Calculations on Ni$_2$ScZn$_3$ (space group No. 191) with DFT (r2SCAN) yield an E$_{form}$ of -0.36 eV per atom.

Calculations on Mo$_4$UZr (space group No. 160) with DFT (r2SCAN) yield a shear modulus of 15 GPa and a Young modulus of 43 GPa.